* FrRu2O8 (space group R-3m): r²SCAN volume of the unit cell (hexagonal axes, Z = 3) 640.5 Å³
* In5AsSb4 (space group I-4): r²SCAN+rVV10 unit cell volume 664.8 Å³, number of formula units Z 2, volume per atom 33.24 Å³